DFT results

Hg1 Ti1 (P4/mmm, tetragonal) was studied in DFT-r2SCAN, where its net magnetic moment equals 0.00 μB/formula unit. GeTeO5 (P21) was studied in DFT-r2SCAN, where its net magnetic moment equals 0.00 μB/formula unit. trirutile copper(II) tantalate was studied in TPSSh (remark: other calculations of this phase find no net moment), where its net magnetic moment equals 1.00 μB/formula unit. BaCaCeO4 (Pmc21) was studied in DFT-r2SCAN, where its net magnetic moment equals 0.00 μB/formula unit. PbMn2O6 (P-31m) was studied in r²SCAN+U, where its net magnetic moment equals 0.00 μB/formula unit. Within BEEF-vdW, FePt5 (P4/mmm) is found to have a net magnetic moment of 3.98 μB/formula unit. In1 Mg1 Pd1 Sb3 (P4/nmm, tetragonal) was studied in r²SCAN+rVV10, where its net magnetic moment equals 0.00 μB/formula unit. Within HISS, ScCo3B (Pm-3m) is found to have a net magnetic moment of 5.05 μB/formula unit. Within DFT-r2SCAN, C2 Nb1 Ta1 (R-3m, rhombohedral) is found to have a net magnetic moment of 0.00 μB/formula unit. Within rSCAN, MnFePd6 (P4/mmm) is found to have a net magnetic moment of 9.23 μB/formula unit. Within DFT-r2SCAN, Hf9 Pd4 Pt1 (P4/mmm, tetragonal) is found to have a net magnetic moment of 0.00 μB/formula unit. Ga6 Se7 (P3m1, trigonal) was studied in r²SCAN+rVV10, where its net magnetic moment equals 0.00 μB/formula unit. Within r²SCAN+U+rVV10, Mg2CoBr6 (P-31m) is found to have a net magnetic moment of 0.00 μB/formula unit. Sn3GeO8 (P2/m) was studied in DFT-r2SCAN, where its net magnetic moment equals 0.00 μB/formula unit. Within r²SCAN+rVV10, Ag1 Ca1 Sb1 (Pnma, orthorhombic) is found to have a net magnetic moment of 0.00 μB/formula unit. caesium sulfide (Cs2S) (R-3m, rhombohedral) was studied in rev-vdW-DF2, where its net magnetic moment equals 0.00 μB/formula unit.